DFT results

At the r2SCAN+rVV10 level, Tl₂HgHfCl₆ [R3] shows an energy above the convex hull of 104 meV atom⁻¹, an atomization energy per atom of 3.55 eV/atom, a mass per unit volume of 5.06 g/cm³ and a DFT+SOC formation energy of -1.501 eV/atom.

According to r2SCAN, CsCa₂Cr₂H₁₁ [I4/mmm] has an energy above the convex hull of 0.0 meV atom⁻¹, an atomization energy per atom of 2.73 eV/atom and a mass per unit volume of 2.70 g/cm³.

According to r2SCAN+rVV10, CeSbBr₆ [C2/m] has an energy above the convex hull of 82 meV atom⁻¹, an atomization energy per atom of 3.35 eV/atom, a mass per unit volume of 4.43 g/cm³ and a DFT+SOC formation energy of -1.334 eV/atom.

According to r2SCAN, SrV₂O₆ [C2/m] has an energy above the convex hull of 33 meV atom⁻¹, an atomization energy per atom of 5.92 eV/atom and a mass per unit volume of 4.02 g/cm³.

At the r2SCAN+rVV10 level, Cs₂RbScBi₂ [Ibam] shows an energy above the convex hull of 0.0 meV atom⁻¹, an atomization energy per atom of 2.63 eV/atom, a mass per unit volume of 4.90 g/cm³ and a DFT+SOC formation energy of -0.669 eV/atom.

According to r2SCAN+U+rVV10, Tl₂Fe₂Br₇ [Cm] has an energy above the convex hull of 88 meV atom⁻¹, a mass per unit volume of 4.62 g/cm³ and a DFT+SOC formation energy of -0.715 eV/atom.

According to r2SCAN, LaTa₂O₅N [P2₁] has an energy above the convex hull of 26 meV atom⁻¹, an atomization energy per atom of 7.36 eV/atom, a mass per unit volume of 8.37 g/cm³ and a DFT+SOC formation energy of -3.045 eV/atom.

According to r2SCAN+rVV10, RbNa₂PmI₆ [R3] (remark: 4f levels left out) has an energy above the convex hull of 49 meV atom⁻¹, a mass per unit volume of 4.09 g/cm³ and a DFT+SOC formation energy of -1.540 eV/atom.

At the r2SCAN+U level, TlHg₂UBr₆ [Fm3̄m] shows an energy above the convex hull of 180 meV atom⁻¹ and a mass per unit volume of 5.23 g/cm³.

At the r2SCAN+rVV10 level, KHgSbS₃ [C2/c] shows an energy above the convex hull of 1 meV atom⁻¹, an atomization energy per atom of 2.94 eV/atom, a mass per unit volume of 4.80 g/cm³ and a DFT+SOC formation energy of -0.657 eV/atom.

According to r2SCAN+U, Li₄CrMoO₆ [C2] has an energy above the convex hull of 21 meV atom⁻¹ and a mass per unit volume of 4.21 g/cm³.

At the r2SCAN+U level, Cu2O(SeO4) [C2/c] shows an energy above the convex hull of 63 meV atom⁻¹ and a mass per unit volume of 5.11 g/cm³.